DFT-HSE06 predicts that AgAsS (space group Pnma) has a calculated Eg (direct) of 0.72 eV, a mass density of 5.02 g/cm^3 and a signed distance to the hull of all other phases (positive above) of 10 meV atom⁻¹.
DFT-HSE06 predicts that Na4MnN3 (space group C2/c) has a calculated Eg (direct) of 3.00 eV and a calculated band gap with SOC of 2.99 eV.
DFT-HSE06 predicts that HfHo₂Cs₂Te₆ (space group C2/m) (remark: 4f levels left out) has a calculated Eg (direct) of 2.04 eV, a calculated band gap with SOC of 1.12 eV and a calculated lowest direct energy gap with spin–orbit effects of 1.67 eV.
DFT-HSE06 gives LiCs₂F₃ (space group C2/m) a calculated Eg (direct) of 8.09 eV and a calculated band gap with SOC of 8.01 eV.
DFT-HSE06 predicts that Li2AgBiCl6 (space group R3) has a calculated Eg (direct) of 4.59 eV, a calculated band gap with SOC of 3.40 eV and a calculated lowest direct energy gap with spin–orbit effects of 3.51 eV.
DFT-HSE06 predicts that Y₃Sc₂Ga₃O₁₂ garnet has a calculated Eg (direct) of 5.51 eV and a calculated band gap with SOC of 5.50 eV.
In the lab, Mg2SiO4 (Pnma) shows a band gap of 8.8 eV (forsterite). DFT-HSE06 predicts that forsterite (dimagnesium silicate) has a calculated Eg (direct) of 6.70 eV.
DFT-HSE06 predicts that O'3-NaNiO2 (space group C2/m) has a calculated Eg (direct) of 2.54 eV.
DFT-HSE06 gives YKCs₂H₆ (space group P2₁) a calculated Eg (direct) of 3.55 eV and a calculated band gap with SOC of 3.54 eV.
r2SCAN+rVV10 predicts that In₇S₁₀ (space group R32) has a calculated Eg (direct) of 2.09 eV.
DFT-HSE06 gives Na2LiOCl (space group P4/mmm) a calculated Eg (direct) of 4.58 eV and a calculated band gap with SOC of 4.55 eV.
r2SCANh predicts that TiGeWO₆ (space group Cmmm) has a calculated Eg (direct) of 1.26 eV, a calculated band gap with SOC of 0.94 eV, a mass density of 7.20 g/cm^3 and a signed distance to the hull of all other phases (positive above) of 44 meV atom⁻¹.
DFT-HSE06 gives KCeUS4 (space group Imma) a calculated Eg (direct) of 2.51 eV.
DFT-HSE06 predicts that C12H9Cl3N2Sn (space group P-1) has a calculated Eg (direct) of 2.54 eV, a calculated band gap with SOC of 2.48 eV and a calculated lowest direct energy gap with spin–orbit effects of 2.54 eV.
DFT-HSE06 gives Mn(SO4)2·2H2O (space group P-1) a calculated Eg (direct) of 3.06 eV.
DFT-HSE06 predicts that CsInF₄·2H₂O (space group C2/c) has a calculated Eg (direct) of 7.26 eV and a calculated band gap with SOC of 7.22 eV.